cubic La3LuO6 (space group Ia-3) by r²SCAN → cell volume V (80 atoms) 1378 Å³
tetragonal PmMgIn2 (space group P4/mmm) by r²SCAN+rVV10 → cell volume V (Z = 1) 98.52 Å³, volume per atom 24.63 Å³
orthorhombic Co3Au3InSn (space group Pmm2) by GGA-PBEsol → cell volume V 134.8 Å³, number of formula units Z 1
4H-ZnS (space group P6_3mc) by vdW-DF2 → cell volume V 173.1 Å³, number of formula units Z 4, volume per atom 21.63 Å³
rhombohedral Sr2In3GaO8 (space group R-3m) by r²SCANh → cell volume V (hexagonal axes) 601.2 Å³, number of formula units Z 3
hexagonal MgAgSb (space group P6_3mc) by LDA → cell volume V 128.3 Å³, number of atoms in the cell 6, volume per atom 21.38 Å³
tetragonal MnFe6PtN2 (space group P4/mmm) by r²SCAN → cell volume V (Z = 1) 113.2 Å³
BaSi2 (space group P6/mmm) by GGA-PBEsol → cell volume V 73.06 Å³, number of formula units Z 1
monoclinic Pd2Cu2Sn (space group C2/m) by PET-OMat-S (machine-learned potential) → cell volume V (Z = 2) 151.5 Å³, volume per atom 15.15 Å³
tetragonal Mo3WS12 (space group P4) by rVV10 → cell volume V 393.4 Å³, number of atoms in the cell 16
cubic MgTiAuPt (space group F-43m) by OFR2 → cell volume V 257.4 Å³, number of atoms in the cell 16
orthorhombic LiAlTiO4 (space group Imma) by r²SCAN → cell volume V 273.0 Å³, number of atoms in the cell 28
Mg3W2B10 (space group Cmmm) by GGA-PBE → cell volume V (30 atoms) 268.5 Å³
fcc Sn by r²SCAN → cell volume V (4 atoms) 109.7 Å³
H2Sn2SOI2 (space group Cm) by r²SCAN+rVV10 → cell volume V (16 atoms) 387.5 Å³
orthorhombic Nb2W (space group Fmmm) by PET-MAD-S 1.6 (machine-learned potential) → cell volume V (Z = 4) 208.8 Å³